Task: estimate the r2SCAN result for triclinic Sn2FeY [P-1].
Answer: Fe–Sn nearest-neighbor distance 2.51 Å and Y–Fe nearest-neighbor distance 3.04 Å

Q: What does r2SCAN give for hexagonal In2Pd6P [P-62m]?
A: The mean Bader charge on palladium atoms is -0.24 e, the mean Bader charge on indium atoms is 0.68 e and the mean Bader charge on phosphorus atoms is 0.05 e.

Task: estimate the r2SCAN+rVV10 result for orthorhombic ZnHoCsTe3 [Cmcm] (for T = 300 K).
Answer: median speed of heat-carrying phonons along the lowest-κ direction 0.71 km s⁻¹ and τ_median of heat carriers along the axis of smallest κ 15 ps

Task: estimate the r2SCAN result for rhombohedral Zn9Ag2La [R-3m].
Answer: absorption cross section per unit volume of a small sphere in water from 400 to 700 nm 10 μm²/μm³ and absorption cross section per unit volume of a small sphere in water from 700 to 1350 nm 3.3 μm²/μm³